Calculated properties

Task: estimate the PBE result for ZnHgSTe in P3m1.
Answer: volume of the conventional unit cell 112.8 Å³ and number of formula units Z 1

Task: estimate the PET-OMAD-S (machine-learned potential) result for rhombohedral MgSiN2 in R3m, no. 160.
Answer: volume of the conventional unit cell (hexagonal axes, 12 atoms) 130.6 Å³

Task: estimate the rev-vdW-DF2 result for double perovskite Sr2AlTaO6.
Answer: volume of the conventional unit cell (40 atoms) 477.4 Å³

Q: What does r2SCAN+rVV10 give for orthorhombic SrOsO5 in P2_12_12_1, no. 19?
A: The volume of the conventional unit cell (28 atoms) is 365.7 Å³.

Q: What does PET-OMAD-S (machine-learned potential) give for tetragonal Pt3AgCd2 in P4/mmm, no. 123?
A: The volume of the conventional unit cell (6 atoms) is 97.89 Å³ and the volume per atom is 16.32 Å³.

Task: estimate the MACE-MPA-0 (machine-learned potential) result for orthorhombic Hf2W2CN2 in Imm2, no. 44.
Answer: volume of the conventional unit cell 171.7 Å³, number of atoms in the cell 14 and volume per atom 12.26 Å³

Task: estimate the r2SCAN result for tetragonal Nb15TcC16 in I4mm, no. 107.
Answer: volume of the conventional unit cell (64 atoms) 727.0 Å³ and volume per atom 11.36 Å³

Q: What does PBEsol give for tetragonal Ta3Au2 in I4/mmm, no. 139?
A: The volume of the conventional unit cell (Z = 2) is 172.3 Å³.